Calculated properties

Calculations on K2CaHfSe4 (space group P2/m) with r2SCAN+rVV10 shifted to the HSE06 gap yield a static index of refraction (electronic only) of 2.38, an electronic dielectric constant of 5.65, a n(589 nm) of 2.59, a Δn (long-wavelength limit) of 0.190, a birefringence at 589 nm of 0.301 and a direct optical absorption onset E_onset at 1 μm⁻¹ of 1.93 eV.
Calculations on the 119Sn Mössbauer spectrum of SnCl2F2 (space group P-1) with r2SCAN+rVV10 yield a Sn Mössbauer isomer shift with respect to CaSnO₃ or SnO₂ of 0.38 mm/s, a QS(Sn) of -1.17 mm/s, an electric field gradient Vzz at Sn of 12.3 ×10²¹ V/m² and a Sn-site field-gradient asymmetry parameter of 0.96.